[r²SCAN] InGa2Al2P5 (Imm2): lowest zone-center optical phonon frequency (negative if imaginary) = 67.12 1/cm, isotropic average of the lattice thermal conductivity tensor at 300 K = 32.59 W m⁻¹ K⁻¹, mean phonon thermal conductivity κph at 300 K, excluding phonon-isotope scattering = 33.28 W m⁻¹ K⁻¹
[r2SCANh] In2Al2P3Sb (Cm): volume = 24.7 Å³ per atom
[DD-RSH-CAM with spin-orbit coupling] CuGaSiSe4 (I-4): calculated Eg^dir − Eg (DD-RSH-CAM) = 0.00 eV
[LDA] NbNi2 (Cmcm), -0.8% biaxial strain parallel to (001): calculated electronic band gap = 0.00 eV
[Boltzmann equation in the hybrid HSE06] ZnGeTeO6 (P42nm), temperature: 300: average lattice thermal conductivity at 300 K from the Boltzmann transport equation (HSE06) = 15.70 W m⁻¹ K⁻¹, κL along the lowest-κ direction at 300 K (HSE06, BTE) = 15.26 W m⁻¹ K⁻¹, ratio of κL along the most conductive direction to that along the least conductive at 300 K (Boltzmann transport, HSE06) = 1.09, average phonon linewidth-to-frequency ratio at 300 K from the Boltzmann transport equation with HSE06 = 1.18 %, off-diagonal share of the lattice thermal conductivity at 300 K in an HSE06 BTE calculation = 2.91 %
[r²SCAN] rutile HfO2(110) surface: surface ionisation energy = 7.48 eV
[HSE06 with spin–orbit coupling] CaSO4·2H2O (C2/c), electrons: thermoelectric power at 300 K and a carrier density of 1e+18 cm⁻³ = -413 μV/K, thermoelectric power at 300 K and a carrier density of 1e+19 cm⁻³ = -222 μV/K, thermoelectric power at 300 K and a carrier density of 1e+20 cm⁻³ = -73 μV/K
[MS-PBEl] La2O (P63mc): volume = 25.8 Å³ per atom
[r2SCAN+rVV10] LaGaTe2 (R-3m): bulk modulus = 32 GPa
[r2SCAN+rVV10] InSiS3 (C2/m): shear modulus = 18.7 GPa, E-modulus = 47.3 GPa, Poisson ratio (ν) = 0.27, ρ = 3.63 g/cc, bulk modulus = 28.8 GPa, Ranganathan–Ostoja-Starzewski anisotropy index = 3.1
[r²SCAN] ordered Ga0.8Al0.2P (R3m), neutral gallium-site vacancy (site 1 of 4), calculated in a cell of 40 atoms: average outward movement of the atoms coordinating the defect site = -0.016 angstrom, maximum atomic displacement in the host lattice = 0.042 angstrom
[r2SCAN+U] orthorhombic LaFeO3 (Pnma), at a temperature of 600 K: cubic-to-harmonic force ratio in percent at classical thermal displacements = 20, 100 × τ_4ph⁻¹/τ_total⁻¹ for heat-carrying modes = 12, Wigner coherence term as a percentage of total κL = 26